r²SCAN+D3(BJ) predicts that a 2D sheet of α-arsenic (1L) has a surface ionization potential (IP) of 5.68 eV.

r2SCAN meta-GGA predicts that Ga5Mg4Pd2 (P2/m) has a reflectance (λ = 450 nm) of 75 %, a reflectance (λ = 550 nm) of 75 %, a reflectance (λ = 633 nm) of 78 % and a reflectance (λ = 650 nm) of 79 %.